{"formula": "RbAg₂AuS₂", "sg": "C2/m", "xc": "PBEsol", "cell volume [Å³]": 329.8, "number of formula units Z": 2}
{"formula": "KBaAl₂Si₂", "sg": "P3̄m1", "xc": "r2SCAN", "unit-cell volume [Å³]": 168.4, "number of atoms in the cell": 6}
{"formula": "Cr₃BO₆", "sg": "Pnma", "xc": "r2SCAN", "volume of the conventional unit cell (40 atoms) [Å³]": 366.0}
{"formula": "Cs₃NaPu₂Br₉", "sg": "P3̄m1", "xc": "r²SCAN+rVV10", "cell volume [Å³]": 568.2, "number of atoms in the cell": 15}
{"formula": "Cu₂Al", "sg": "Cmcm", "xc": "r²SCAN+SOC", "cell volume [Å³]": 147.8, "number of formula units Z": 4, "volume per atom [Å³]": 12.31}
{"formula": "Y₅ScIr₆", "sg": "Cmmm", "xc": "r2SCAN", "unit cell volume [Å³]": 464.6, "number of formula units Z": 2}
{"formula": "Th3Ru", "sg": "Cmcm", "xc": "r2SCAN", "volume of the conventional unit cell (Z = 4) [Å³]": 444.0, "volume per atom [Å³]": 27.75}
{"formula": "Fe₃CoNi₄", "sg": "Pm", "xc": "EAM (force field)", "conventional cell volume (8 atoms) [Å³]": 89.72, "volume per atom [Å³]": 11.21}
{"formula": "Fr2HfH6", "sg": "P-3m1", "xc": "SG4", "conventional cell volume [Å³]": 174.0, "number of formula units Z": 1}
{"formula": "SrCaFeGeO6", "sg": "I-4m2", "xc": "PET-OMat-S (machine-learned potential)", "unit cell volume (20 atoms) [Å³]": 233.0}
{"formula": "Ta₃TiCu₃", "sg": "P6̄m2", "xc": "PET-OMAD-S (machine-learned potential)", "volume of the unit cell [Å³]": 103.1, "number of formula units Z": 1}
{"formula": "Li₃ScAs₂", "sg": "P3̄m1", "xc": "r2SCAN", "unit cell volume (Z = 1) [Å³]": 95.76}